Compound & Symmetry & Case & Functional & Remark & Result \\
\hline
ordered Nd$_2$Te$_{0.5}$Se$_{2.5}$ & #82 & - & HSE06 hybrid DFT & 4f levels left out & calculated band gap E$_g$ 1.68 eV \\
Tl3Cd2I7 & Pbam & - & r²SCAN+rVV10 & - & average volume per atom 37.9 A^3/atom \\
UNi$_4$Sn & #216 & - & r2SCAN meta-GGA & - & Drude plasma frequency 1.68 eV; rms electron group velocity at E$_F$ 1.37 ×10⁵ m/s; resistivity–mean free path product (ρλ) 27.3 ×10⁻¹⁶ Ω m² \\
Mn(SeO$_4$)$_2$ & #12 & - & r²SCAN+rVV10 & - & minimum Se–O interatomic distance 1.58 Å; minimum Mn–O interatomic distance 1.90 Å \\
U$_3$O$_8$ & #65 & - & r²SCAN+U & - & C44 34.1 GPa; C55 24.8 GPa; C66 35.2 GPa \\
ordered Mg$_{0.5}$Zn$_{0.25}$Cd$_{0.25}$Se & #8 & - & PET-OMat-S (machine-learned potential) & - & average volume per atom 26.8 A^3/atom \\
TiSi2-type TiGe$_2$ & - & (110) face, slab thickness = 4.3 Å & HSE06 hybrid DFT & - & electronic DOS in a window of about ±0.2 eV centered on the Fermi energy 0.195 states/eV per atom \\
Rb$_2$CuRhCl$_6$ & #225 & - & r2SCAN meta-GGA & - & electron DOS effective mass 1.0 m_e; electron effective density of states (Nc) at room temperature 2.7e+19 cm⁻³; E$_{CB2}$ − E$_{CB1}$ 1.79 eV; m$_h$* 0.69 m_e; hole DOS effective mass 6.9 m_e; effective DOS N$_v$ (T = 300 K) 4.6e+20 cm⁻³ \\
K$_3$Ag(SCN)$_4$ & #14 & - & r²SCAN shifted to the HSE06 gap & - & refractive index at 6° from [001] at a wavelength of 589 nm 1.67; refractive index (589 nm, nearly ⊥ bc plane) 1.90; RI at 589 nm (along b) 1.92 \\
YAs contact on Si (100) & - & - & r²SCAN with HSE06 band edges & this method failed a lab check: a barrier's change between two nitrides or other such compounds on Si or Ge & barrier height Φ$_{Bn}$ 0.220 eV; barrier height Φ$_{Bp}$ 0.899 eV \\
hexagonal Mn$_3$Ga & - & - & r2SCAN meta-GGA & - & site-projected magnetic moment of Ga -0.07 μB \\
orthorhombic Cd$_2$GeAs$_4$ (001) on top of trigonal Er$_2$O$_2$Se (01$\bar{1}$1) & - & - & r²SCAN+rVV10 & - & work of separation per unit area 0.53 J m-2; minimum interfacial distance 2.90 Å; potential step due to the interface dipole 0.44 eV \\
Sb(TeO3)Cl & Pnma & - & r²SCAN+rVV10 & - & C11 46.8 GPa; C12 18.5 GPa; C13 25.8 GPa; C22 94.8 GPa; C23 21.0 GPa; C33 54.6 GPa \\
MnAl$_6$Si$_4$O$_{19}$ & #11 & - & r²SCAN+U & - & effective mass of holes in the b direction 11 m_e \\
Y$_2$Sc$_3$In$_2$N$_7$ & #160 & - & DFT (PBEsol) & doubtful & average high-frequency dielectric constant 9.969; n$_{avg}$ (long-wavelength limit, mean over directions) 3.157 \\
Hf3SSe2Te3 & R3 & sheet, 1 layer & HSE06+D3(BJ) & - & calculated band gap E$_g$ 0.49 eV \\
Ag$_2$CdSiSe$_3$S & #8 & nitrogen on the sulfur site (NS), under the most favorable growth conditions for the defect & r²SCAN+rVV10 with HSE06 band edges & - & formation energy at the VBM for charge state 0 3.17 eV; formation energy at the VBM for charge state -1 3.28 eV \\
MnTi$_4$Te$_8$ & #12 & - & r²SCAN+rVV10 & - & total DOS at the Fermi energy calculated with SOC 0.48 per eV per atom \\
La$_2$RhGa$_7$ & #115 & - & r2SCAN meta-GGA & - & electric field gradient V$_{zz}$ at La -3.91 ×10²¹ V/m²; EFG asymmetry parameter η at the La site 0.20; unsigned quadrupole coupling constant (QCC) of La 19.5 MHz; highest La NQR frequency 4.16 MHz; electric field gradient V$_{zz}$ at Rh -3.32 ×10²¹ V/m²; EFG asymmetry parameter η at the Rh site 0.00 \\
Er$_2$CBi & #194 & - & r2SCAN meta-GGA & - & compression modulus 90 GPa \\
K$_4$P$_2$S$_6$·4H$_2$O & #14 & - & r2SCAN meta-GGA & - & maximum polar LO phonon wavenumber 3610 cm^-1 \\
La$_5$Sn$_4$ & #62 & - & r2SCAN meta-GGA & metallic, and in good metals electrons carry most of the heat & Pugh ratio (K/G) 2.10; longitudinal sound velocity 3.52 km s⁻¹; transverse wave speed c$_T$ 1.90 km s⁻¹; average sound velocity 2.12 km s⁻¹; characteristic Debye temperature Θ 195 K; κ$_{ph}$,min 0.39 W/mK \\
SrLaB$_{12}$ & #123 & - & r2SCAN meta-GGA & - & unsigned quadrupole coupling constant (QCC) of La 0.742 MHz; highest La NQR frequency 0.159 MHz \\
Mn$_2$Pd$_5$As & #55 & - & r2SCAN meta-GGA & - & number of 4p electrons per arsenic atom in filled states 3.6; occupied As 4p band centre relative to E$_F$ -4.95 eV \\
CaHfBi2 & R3m & - & r²SCAN+rVV10 & - & E$_{form}$ -0.58 eV/atom \\
BaCuBi3 & Pmn21 & - & r²SCAN+rVV10 & - & electric field gradient V$_{zz}$ at Ba 4.99 ×10²¹ V/m²; EFG asymmetry parameter η at the Ba site 0.21; unsigned quadrupole coupling constant (QCC) of Ba 28.5 MHz; highest Ba NQR frequency 14.4 MHz; electric field gradient V$_{zz}$ at Cu -1.17 ×10²¹ V/m²; EFG asymmetry parameter η at the Cu site 0.00 \\
ordered Ge$_{0.375}$Si$_{0.625}$ & #160 & [0001] axis strained uniaxially by -0.8% & optPBE-vdW & - & average volume per atom 21.6 A^3/atom \\
Al2Ga2P2AsSb & Pmm2 & - & PET-OMAD-S (machine-learned potential) & - & lowest zone-centre optic mode frequency (negative when imaginary) 66.63 cm^-1 \\
Cs$_4$Cu$_3$F$_{10}$ & #5 & - & r²SCAN shifted to the HSE06 gap & - & E$_{onset}$ (direct absorption, α = 1/μm) 4.45 eV; calculated onset energy in excess of the band gap E$_g$ 0.01 eV; E$_{onset}$ (direct absorption, α = 10/μm) 4.53 eV; linear absorption coefficient (direct transitions, 589 nm) 0.00 per μm; theoretical maximum power conversion efficiency of a 0.5 μm thick solar cell from direct absorption 0.0 % \\
Mn$_3$ZnC$_2$ & #194 & - & r2SCAN meta-GGA & - & mean Bader atomic volume of manganese 9.3 Å3; mean Bader atomic volume of zinc 15.7 Å3; mean Bader atomic volume of carbon 9.6 Å3 \\
Dy2NiMnO6 & P21/c & at 600 K & r²SCAN+U & - & cubic anharmonicity of the forces at classical thermal amplitudes as a percentage of the harmonic term 20; four-phonon scattering as a percentage of all scattering of heat-carrying phonons 10; off-diagonal contribution to lattice thermal conductivity in percent 15 \\
CuCo$_4$AlSe$_8$ & #216 & - & r2SCAN meta-GGA & - & maximum polar LO phonon wavenumber 358 cm^-1 \\